First-principles data

vdW-DF-cx run on cubic yttrium monosulfide (space group F-43m) (remark: doubtful: it includes the strain energy of another functional's geometry) finished: ΔE relative to the B1 phase = 533.9 meV/atom